Compound & Symmetry & Functional & Result \\
\hline
Li2NiO2 & Immm & r2SCAN+rVV10 & unit cell volume (Z = 2) 91.13 Å³ \\
Mn4Ni15Sb & P4/mmm & r2SCAN meta-GGA & unit-cell volume (Z = 1) 229.4 Å³ \\
ScAlTa2O8 & P2 & DFT (PBEsol) & volume of the unit cell (Z = 1) 130.0 Å³; volume per atom 10.83 Å³ \\
PICl4 & Pbcm & HSE06+D3 & unit cell volume (24 atoms) 742.8 Å³ \\
rock salt cadmium monoxide & - & optB88-vdW & unit cell volume 106.0 Å³; number of atoms in the cell 8 \\
KCuSe & P63/mmc & r2SCAN+rVV10 & volume of the conventional unit cell (6 atoms) 141.3 Å³ \\
RuPt2Al4 & R-3m & DFT (PBEsol) & unit cell volume (hexagonal axes, 21 atoms) 315.0 Å³ \\
CdHg4Se5 & I-4m2 & DFT (PBE) & volume of the unit cell 612.6 Å³; number of formula units Z 2; volume per atom 30.63 Å³ \\